DFT results

NaIn<sub>2</sub>I<sub>3</sub> (space group #71) by r²SCAN+rVV10 → effective hole mass parallel to b 0.28 m_e, effective hole mass along the crystallographic c axis 0.55 m_e, hole effective mass along a 1.0 m_e
IrWSe<sub>4</sub> (space group #8) by r²SCAN+rVV10 → effective hole mass parallel to b 0.61 m_e, m<sub>h</sub> at 16° to [001] 2.3 m_e, m<sub>h</sub> at 16° to the (100) plane normal 5.2 m_e
HI (space group #15) by r²SCAN+rVV10 → hole eff. mass (2° from ab-plane normal) 0.52 m_e, effective hole mass parallel to b 2.5 m_e, hole effective mass at 2° from the a axis 2.6 m_e
CuFeF<sub>6</sub> (space group #148) by r²SCAN+U → m<sub>h</sub>* (ab plane) 2.6 m_e, effective hole mass along the crystallographic c axis 3.3 m_e
K<sub>3</sub>Sc<sub>3</sub>HfS<sub>8</sub> (space group #166) by r2SCAN meta-GGA → m<sub>h</sub>* (ab plane) 0.49 m_e, effective hole mass along the crystallographic c axis 13 m_e
MgZn<sub>2</sub>(AsO<sub>4</sub>)<sub>2</sub> (space group #14) by r2SCAN meta-GGA → effective hole mass parallel to b 2.6 m_e, hole mass 14° off [10−1] 5.4 m_e, hole mass 18° off [101] 14 m_e
Na<sub>2</sub>CaCoO<sub>4</sub> (space group #82) by r²SCAN+U → m<sub>h</sub>* (ab plane) 14 m_e, effective hole mass along the crystallographic c axis 41 m_e
Ca2CrHfO6 (space group P21/c) by r²SCAN+U → effective hole mass parallel to b 4.2 m_e, hole effective mass at 4° from the a axis 4.4 m_e, hole eff. mass (4° from ab-plane normal) 16 m_e
C9H13N5O6 (space group P-1) by r²SCAN+rVV10 → hole effective mass at 8° from the a axis 3.1 m_e, m<sub>h</sub> at 6° to [001] 9.2 m_e
PuPoO4 (space group I41/amd) by r2SCAN meta-GGA → m<sub>h</sub>* (ab plane) 3.2 m_e
KCeNbO<sub>5</sub> (space group #15) by r2SCAN meta-GGA → effective hole mass along the crystallographic c axis 0.60 m_e, effective hole mass parallel to b 34 m_e
C<sub>4</sub>H<sub>10</sub>ClF<sub>2</sub>N (space group #14) by r²SCAN+rVV10 → hole mass 8° off [10−1] 9.8 m_e, effective hole mass parallel to b 28 m_e, m<sub>h</sub> at 29° to the (100) plane normal 42 m_e
kotoite-type Cd<sub>3</sub>(BO<sub>3</sub>)<sub>2</sub> by r2SCAN meta-GGA → effective hole mass along the crystallographic c axis 0.81 m_e, effective hole mass parallel to b 2.2 m_e, hole effective mass along a 3.6 m_e
K<sub>2</sub>SrNpBr<sub>8</sub> (space group #10) by r²SCAN+rVV10 → hole eff. mass (18° from ab-plane normal) 13 m_e, hole effective mass at 18° from the a axis 18 m_e
CaPbIn2O6 (space group R3) by r2SCAN meta-GGA → m<sub>h</sub>* (ab plane) 6.8 m_e, effective hole mass along the crystallographic c axis 9.0 m_e
NaLiFe2Si4O12 (space group C2) by r²SCAN+U → effective hole mass parallel to b 1.9 m_e, hole mass 11° off [10−1] 4.6 m_e, hole mass 23° off [101] 10 m_e
C<sub>3</sub>H<sub>11</sub>ClNOP (space group #2) by r²SCAN+rVV10 → effective mass of holes at 20° to the b-axis 11 m_e, m<sub>h</sub> at 21° to the (100) plane normal 23 m_e, hole eff. mass (7° from ab-plane normal) 36 m_e
Mn<sub>3</sub>CrSn<sub>2</sub>(PO<sub>4</sub>)<sub>6</sub> (space group #1) by r²SCAN+U → hole mass 3° off [01−1] 8.9 m_e, hole effective mass at 3° from the a axis 31 m_e
C12H12Cl2N2O3 (space group P-1) by r²SCAN+rVV10 → m<sub>h</sub> at 9° to [001] 2.6 m_e, effective mass of holes at 20° to the ac-plane normal 14 m_e
Mg<sub>5</sub>FeO<sub>6</sub> (space group #12) by r²SCAN+U → hole effective mass along a 29 m_e, effective hole mass parallel to b 30 m_e
CsFeBP2O8(OH) (space group P21/c) by r²SCAN+U → hole mass 7° off [101] 5.6 m_e, effective hole mass parallel to b 11 m_e, hole mass 9° off [10−1] 34 m_e
Hg<sub>3</sub>PaSe<sub>2</sub>Br<sub>6</sub> (space group #12) by r²SCAN+rVV10 → hole effective mass at 11° from the a axis 3.6 m_e, effective hole mass parallel to b 3.8 m_e, hole eff. mass (11° from ab-plane normal) 20 m_e
K<sub>2</sub>Cd(SeCN)<sub>4</sub>·2H<sub>2</sub>O (space group #15) by r²SCAN+rVV10 → effective hole mass along the crystallographic c axis 2.5 m_e, effective hole mass parallel to b 8.1 m_e
Hf<sub>2</sub>I<sub>3</sub>Br<sub>3</sub> (space group #189) by r²SCAN+rVV10 → m<sub>h</sub>* (ab plane) 16 m_e, effective hole mass along the crystallographic c axis 0.090 m_e